orthorhombic PtNiPd2Si2 in Pmm2, orthorhombic, 3/3 superlattice
functional: hybrid DFT (HSE06)
theoretical VBM–CBM gap: 0.00 eV